DFT results

[r2SCAN meta-GGA] Fe₄AlSi₃ (P4/mmm, No. 123): compression modulus = 260 GPa
[r2SCAN meta-GGA] TaNbW6 (P4/mmm): compression modulus = 287 GPa
[r2SCAN meta-GGA] VZn₂Ga (P4/mmm, No. 123): compression modulus = 111 GPa
[r2SCAN meta-GGA] MoCr₇ (R3̄m, No. 166): compression modulus = 118 GPa
[r2SCAN meta-GGA] Y₅Pb₃ (P6₃/mcm, No. 193): compression modulus = 62 GPa
[r2SCAN meta-GGA] magnesium oxide (P6̄m2, No. 187): compression modulus = 164 GPa; vs measured: MgO (periclase, Fm-3m): bulk modulus = 159.9 GPa (single crystal, 298 K, isothermal, ultrasonic interferometry)
[r2SCAN meta-GGA] ordered In₀.₇₅Al₀.₂₅As (I4̄2m, No. 121): compression modulus = 62 GPa
[r2SCAN meta-GGA] Mg₂Ti₂Rh₃ (R3̄m, No. 166): compression modulus = 114 GPa